Calculated properties

Crystal	Symmetry	Theory	Overall share of the conduction edge's spins on one axis in HSE06 [%]	Excess of the least direct gap over the band gap with spin-orbit coupling in HSE06 [eV]	Valley splitting of the valence edge in HSE06 [meV]
tetragonal SrBiO$_2$I	I4mm	HSE06 with spin-orbit coupling	50	0.07	0.000